First-principles data

crystal & symmetry & functional & zinc electric field gradient (Vzz) [×10²¹ V/m²] & Zn quadrupolar asymmetry parameter ηQ & Zn quadrupolar coupling constant CQ (absolute value) [MHz] & position of the highest-frequency peak in the zinc NQR spectrum [MHz] & zirconium electric field gradient (Vzz) [×10²¹ V/m²] & Zr quadrupolar asymmetry parameter ηQ \\
\hline
Se5Sr2ZnZr & #36 & r2SCAN+rVV10 & 7.36 & 0.42 & 21.7 & 6.31 & -5.39 & 0.18 \\